Simulation summary

Calculations on lanthanum sulfide iodide (R-3m, #166) with r2SCAN+rVV10 yield a cell volume V (hexagonal axes, 18 atoms) of 633.7 Å³.
With SCAN+rVV10, we obtain for elpasolite Cs2NaSmCl6 a cell volume V (Z = 4) of 1225 Å³ and a volume per atom of 30.61 Å³.
Calculations on YAl5N6 (P2/m) with PET-MAD-S 1.6 (machine-learned potential) yield a cell volume V (Z = 1) of 112.1 Å³ and a volume per atom of 9.345 Å³.
Calculations on strontium lanthanum copper telluride (SrLaCuTe3) (P2_1/m, #11) with r2SCAN yield a cell volume V of 402.2 Å³, a number of atoms in the cell of 12 and a volume per atom of 33.52 Å³.
With r2SCAN+rVV10, we obtain for Mg3Si2B14 (Pm) a cell volume V (19 atoms) of 196.3 Å³ and a volume per atom of 10.33 Å³.
Calculations on EuAgTeF (P4/nmm, #129) with PBEsol yield a cell volume V of 168.2 Å³, a number of formula units Z of 2 and a volume per atom of 21.03 Å³.
With r2SCAN, we obtain for intermetallic HfScCo (Ima2, #46) a cell volume V (12 atoms) of 216.5 Å³.
Calculations on silicon carbide (P6_3/mmc, #194) with PW91 yield a cell volume V of 34.68 Å³, a number of formula units Z of 2 and a volume per atom of 8.671 Å³.
Calculations on Ba2Ga2O5 (Pbca) with HSE06 yield a cell volume V of 1150 Å³ and a number of formula units Z of 8.
Calculations on tin carbide (Sn2C) (I4_1/amd, #141) with PBEsol yield a cell volume V (Z = 4) of 212.7 Å³.
Calculations on MgLa2FeS6 (R-3) with r2SCAN (remark: doubtful) yield a cell volume V (hexagonal axes) of 635.9 Å³ and a number of atoms in the cell of 30.
With PBEsol, we obtain for sigma-nickel pyrophosphate (P2_1/c, #14) (remark: not the ground state) a cell volume V (22 atoms) of 224.9 Å³.
With Stillinger-Weber (force field), we obtain for Hg3S2Te (P3m1, #156) a cell volume V (Z = 1) of 165.5 Å³.
Calculations on cadmium mercury zinc sulfide (CdHg2ZnS4) (Cm, #8) with LDA yield a cell volume V of 371.6 Å³ and a number of formula units Z of 2.
With r2SCAN, we obtain for Li3NbSe4 (P-43m) a cell volume V (Z = 1) of 246.4 Å³ and a volume per atom of 30.80 Å³.
Calculations on tetragonal WSi2 (I4/mmm) with optB88-vdW yield a cell volume V of 84.00 Å³ and a number of atoms in the cell of 6.
Calculations on Ba2UCuO6 (I4/m) with CHGNet 0.3.0 (machine-learned potential) yield a cell volume V (Z = 2) of 307.4 Å³ and a volume per atom of 15.37 Å³.
With LDA, we obtain for strontium lead zirconium oxide (SrPbZr2O6) (Pmm2, #25) a cell volume V (10 atoms) of 139.8 Å³ and a volume per atom of 13.98 Å³.
With r2SCAN+rVV10, we obtain for strontium bismuth hydride (Sr5Bi3H) (I4/mcm, #140) a cell volume V of 1212 Å³ and a number of atoms in the cell of 36.
With r2SCAN+rVV10, we obtain for WPtS3Te (P3m1, #156) a cell volume V of 123.9 Å³ and a number of atoms in the cell of 6.
With r2SCAN, we obtain for intermetallic Ni3Cu2Ga (Cmmm, #65) a cell volume V (12 atoms) of 134.0 Å³ and a volume per atom of 11.17 Å³.
Calculations on intermetallic WNi3Pt3Cu5 (Cm, #8) with r2SCAN yield a cell volume V (24 atoms) of 303.5 Å³ and a volume per atom of 12.65 Å³.
Calculations on rubidium thallium calcium fluoride (RbTlCa2F6) (Fm-3m, #225) with r2SCAN yield a cell volume V of 703.2 Å³, a number of atoms in the cell of 40 and a volume per atom of 17.58 Å³.
Calculations on intermetallic Zr2Co (I4/mcm, #140) with r2SCAN yield a cell volume V (12 atoms) of 220.7 Å³ and a volume per atom of 18.39 Å³.